First-principles data

Q: What does r2SCAN+U give for Cu2FeF9 [P-3m1]?
A: The nearest-neighbour Cu–F distance is 1.87 angstrom and the nearest-neighbour Fe–F distance is 1.90 angstrom.

Task: estimate the r²SCAN result for the sodium lanthanum neptunium sulfide Na2LaNpS4 [P2/m].
Answer: nearest-neighbour Np–S distance 2.83 angstrom, nearest-neighbour La–S distance 2.89 angstrom and nearest-neighbour Na–S distance 2.95 angstrom

Task: estimate the r²SCAN result for intermetallic CaY2Au3 [P4/mmm].
Answer: nearest-neighbour Y–Au distance 3.02 angstrom and nearest-neighbour Ca–Au distance 3.21 angstrom

Task: estimate the r2SCAN+rVV10 result for scandium monobismuthide (ScBi) [P63/mmc].
Answer: nearest-neighbour Sc–Bi distance 3.01 angstrom

Task: estimate the r²SCAN result for CsGeF5 [Imma].
Answer: nearest-neighbour Ge–F distance 1.76 angstrom and nearest-neighbour Cs–F distance 3.02 angstrom

Task: estimate the r2SCAN+rVV10 result for RbAgCeBr6 [P-31c].
Answer: nearest-neighbour Ce–Br distance 2.80 angstrom, nearest-neighbour Ag–Br distance 2.84 angstrom and nearest-neighbour Rb–Br distance 3.36 angstrom

Task: estimate the r²SCAN result for the barium holmium plutonium oxide Ba3HoPu2O9 [P-3m1].
Answer: nearest-neighbour Pu–O distance 2.13 angstrom, nearest-neighbour Ho–O distance 2.22 angstrom and nearest-neighbour Ba–O distance 3.02 angstrom

Q: What does r²SCAN give for Na2Yb2B2TeO10 [P21/c]?
A: The nearest-neighbour B–O distance is 1.34 angstrom, the nearest-neighbour Te–O distance is 1.90 angstrom, the nearest-neighbour Yb–O distance is 2.17 angstrom and the nearest-neighbour Na–O distance is 2.31 angstrom.

Q: What does r2SCAN+rVV10 give for the lanthanum copper antimonide La4Cu3Sb8 [P-4m2]?
A: The nearest-neighbour Cu–Sb distance is 2.55 angstrom, the smallest antimony–antimony separation d_min is 3.10 angstrom, the nearest-neighbour La–Cu distance is 3.22 angstrom and the nearest-neighbour La–Sb distance is 3.27 angstrom.

Task: estimate the r²SCAN result for the rhodium silicide Rh3Si4 [Pnma].
Answer: nearest-neighbour Rh–Si distance 2.32 angstrom

Q: What does r²SCAN give for Rb2NpO2F4 [C2/m]?
A: The nearest-neighbour Np–O distance is 1.79 angstrom, the nearest-neighbour Np–F distance is 2.18 angstrom and the nearest-neighbour Rb–F distance is 2.88 angstrom.

Task: estimate the r²SCAN result for intermetallic Fe5Pd5Pt2 [C2/m].
Answer: smallest iron–iron separation d_min 2.46 angstrom, nearest-neighbour Fe–Pt distance 2.51 angstrom and nearest-neighbour Fe–Pd distance 2.57 angstrom

Task: estimate the r2SCAN+U result for Ti3GeO7 [P21/m].
Answer: nearest-neighbour Ti–O distance 1.76 angstrom and nearest-neighbour Ge–O distance 1.85 angstrom

Q: What does r²SCAN give for Y3ScRu4 [P4/mmm]?
A: The nearest-neighbour Sc–Ru distance is 2.82 angstrom and the nearest-neighbour Y–Ru distance is 2.92 angstrom.

Task: estimate the r2SCAN+rVV10 result for Rb12KO7 [R-3].
Answer: nearest-neighbour Rb–O distance 2.66 angstrom and nearest-neighbour K–O distance 3.07 angstrom

Q: What does r2SCAN+rVV10 give for the niobium nickel telluride NbNiTe5 [Cmcm]?
A: The nearest-neighbour Ni–Te distance is 2.56 angstrom and the nearest-neighbour Nb–Te distance is 2.82 angstrom.

Q: What does r²SCAN give for TiMo2B2 [P4/mbm]?
A: The smallest boron–boron separation d_min is 1.86 angstrom, the nearest-neighbour Mo–B distance is 2.36 angstrom and the nearest-neighbour Ti–B distance is 2.42 angstrom.

Task: estimate the r²SCAN result for the magnesium palladium arsenide Mg2Pd3As2 [C2/m].
Answer: nearest-neighbour Pd–As distance 2.47 angstrom and nearest-neighbour Mg–Pd distance 2.80 angstrom

Task: estimate the r2SCAN+rVV10 result for C6H6AgN3O5 [P-1].
Answer: nearest-neighbour Ag–O distance 2.20 angstrom

Task: estimate the r2SCAN+rVV10 result for Y3GeTe2 [C2/c].
Answer: nearest-neighbour Y–Ge distance 2.88 angstrom and nearest-neighbour Y–Te distance 3.04 angstrom

Q: What does r²SCAN give for intermetallic Y2Zn7Ga [P-4m2]?
A: The smallest zinc–zinc separation d_min is 2.39 angstrom, the nearest-neighbour Zn–Ga distance is 2.51 angstrom and the nearest-neighbour Y–Zn distance is 3.15 angstrom.

Task: estimate the r²SCAN result for intermetallic Sr2Ca3Mg2 [Cmmm].
Answer: nearest-neighbour Ca–Mg distance 3.41 angstrom, nearest-neighbour Sr–Mg distance 3.64 angstrom and smallest calcium–calcium separation d_min 3.90 angstrom

Q: What does r2SCAN+rVV10 give for LiTlOsCl6 [P-31c]?
A: The nearest-neighbour Os–Cl distance is 2.34 angstrom, the nearest-neighbour Li–Cl distance is 2.51 angstrom and the nearest-neighbour Tl–Cl distance is 3.10 angstrom.

Task: estimate the r2SCAN+rVV10 result for the francium silver titanium selenide Fr2Ag2TiSe4 [C222].
Answer: nearest-neighbour Ti–Se distance 2.42 angstrom, nearest-neighbour Ag–Se distance 2.64 angstrom and nearest-neighbour Fr–Se distance 3.66 angstrom